Simulation summary

With r²SCAN, we obtain for Cu4Ga3 [No. 148] an unscreened free-electron (Drude) plasma energy of 6.69 eV, a minimum Drude plasma frequency over polarization directions of 6.59 eV, a lowest plasmon excitation energy of 14.11 eV, a plasmonic figure of merit −ε′/ε″ at 633 nm of 0.76, a percentage of solar radiation absorbed by an opaque slab of 24 % and a VLT (10 nm film) of 15 %.

Calculations on LiBiPd2O4 [No. 129] (600 K) with r²SCAN yield a frequency below which phonons contribute 50% of κ_L in 100 nm grains of 62 cm-1 and a frequency below which phonons contribute 90% of κ_L in 100 nm grains of 209 cm-1.

Calculations on CuBr3 [C2/m] with TASK yield a theoretical band gap of 0.00 eV.

Calculations on Zr3O3N2 [No. 63] with r²SCAN yield a compression modulus of 184 GPa.